Task: estimate the r2SCAN result for Ba6Ag5Zn [Cmmm].
Answer: worst-axis ρ0λ 18.8 ×10⁻¹⁶ Ω m²

Task: estimate the r2SCAN result for La2ZnGa [P4/mmm].
Answer: worst-axis ρ0λ 19.5 ×10⁻¹⁶ Ω m²

Task: estimate the r2SCAN result for LaPdPtSi [P4/nmm].
Answer: worst-axis ρ0λ 17.9 ×10⁻¹⁶ Ω m²

Task: estimate the r2SCAN result for CaCoAgGe [P4/nmm].
Answer: worst-axis ρ0λ 21.4 ×10⁻¹⁶ Ω m²

Q: What does r2SCAN give for CeMgNi2As2 [P-3m1]?
A: The worst-axis ρ0λ is 25.6 ×10⁻¹⁶ Ω m².

Q: What does r2SCAN give for Zr2BiSb2 [P4/mbm]?
A: The worst-axis ρ0λ is 27.4 ×10⁻¹⁶ Ω m².

Q: What does r2SCAN give for Nb2VSi2 [P4/mbm]?
A: The worst-axis ρ0λ is 23.1 ×10⁻¹⁶ Ω m² and the charge-current spin polarization Pj is 30 %.

Task: estimate the r2SCAN result for SrPd3Cu2 [P6/mmm].
Answer: worst-axis ρ0λ 18.6 ×10⁻¹⁶ Ω m²

Q: What does r2SCAN give for LuNiBC [P4/nmm]?
A: The worst-axis ρ0λ is 26.0 ×10⁻¹⁶ Ω m².

Task: estimate the r2SCAN result for MgTaZn2 [P4/mmm].
Answer: worst-axis ρ0λ 27.7 ×10⁻¹⁶ Ω m²

Task: estimate the r2SCAN result for Y2NbRu3 [Cmmm].
Answer: worst-axis ρ0λ 18.5 ×10⁻¹⁶ Ω m²

Task: estimate the r2SCAN result for Li6Mg3Tl [P21/m].
Answer: worst-axis ρ0λ 18.8 ×10⁻¹⁶ Ω m²

Task: estimate the r2SCAN+rVV10 result for BiAs3 [R-3m].
Answer: worst-axis ρ0λ 74.0 ×10⁻¹⁶ Ω m²

Task: estimate the r2SCAN result for LaCuSb [P-6m2].
Answer: worst-axis ρ0λ 18.9 ×10⁻¹⁶ Ω m²

Task: estimate the r2SCAN result for Pd17In4Se4 [I4/m].
Answer: worst-axis ρ0λ 33.9 ×10⁻¹⁶ Ω m²

Task: estimate the r2SCAN result for ScRhAl [P-62m].
Answer: worst-axis ρ0λ 26.4 ×10⁻¹⁶ Ω m²

Q: What does r2SCAN give for MnCoAlSi [Pmmm]?
A: The worst-axis ρ0λ is 14.0 ×10⁻¹⁶ Ω m² and the charge-current spin polarization Pj is -35 %.

Q: What does r2SCAN give for Pd2SnSb [Pbcm]?
A: The worst-axis ρ0λ is 15.5 ×10⁻¹⁶ Ω m².

Q: What does r2SCAN give for Tl6RuO6 [R-3]?
A: The worst-axis ρ0λ is 77.8 ×10⁻¹⁶ Ω m² and the charge-current spin polarization Pj is 100 %.

Task: estimate the r2SCAN result for FeNi2Ir [P4/mmm].
Answer: worst-axis ρ0λ 10.3 ×10⁻¹⁶ Ω m² and charge-current spin polarization Pj 44 %

Q: What does r2SCAN give for ordered YGa0.2Al0.8 [P4/mmm]?
A: The worst-axis ρ0λ is 29.4 ×10⁻¹⁶ Ω m².

Q: What does r2SCAN give for Zr2ZnGa9 [P4/mmm]?
A: The worst-axis ρ0λ is 13.2 ×10⁻¹⁶ Ω m².

Q: What does r2SCAN give for YRuSi [Pnma]?
A: The worst-axis ρ0λ is 30.6 ×10⁻¹⁶ Ω m².

Q: What does r2SCAN give for CaAu2Zn3 [P6/mmm]?
A: The worst-axis ρ0λ is 14.5 ×10⁻¹⁶ Ω m².

Q: What does r2SCAN+rVV10 give for In5Bi2Te [Cm]?
A: The worst-axis ρ0λ is 18.5 ×10⁻¹⁶ Ω m².

Task: estimate the r2SCAN result for ordered BaAu2Sn1.5Ge0.5 [P-4m2].
Answer: worst-axis ρ0λ 43.2 ×10⁻¹⁶ Ω m²

Task: estimate the r2SCAN result for Y2Pd5Ge3 [Cmc21].
Answer: worst-axis ρ0λ 103 ×10⁻¹⁶ Ω m²

Task: estimate the r2SCAN result for Ni6Ge2Si [P-62m].
Answer: worst-axis ρ0λ 22.2 ×10⁻¹⁶ Ω m²

Q: What does r2SCAN give for Ta2Rh3Pt3 [Pmmm]?
A: The worst-axis ρ0λ is 20.6 ×10⁻¹⁶ Ω m².

Q: What does r2SCAN give for MgPtCuAu [Pmmm]?
A: The worst-axis ρ0λ is 22.9 ×10⁻¹⁶ Ω m².

Q: What does r2SCAN give for La3YAg2 [Pmc21]?
A: The worst-axis ρ0λ is 36.5 ×10⁻¹⁶ Ω m².

Q: What does r2SCAN give for Fe7Ga3 [C2/m]?
A: The worst-axis ρ0λ is 14.8 ×10⁻¹⁶ Ω m² and the charge-current spin polarization Pj is 73 %.